Calculated properties

Pt5Ge in C2/m, no. 12 was studied in isotropic Eliashberg theory in r2SCAN, where its superconducting temperature by isotropic Eliashberg theory equals 0.0 K.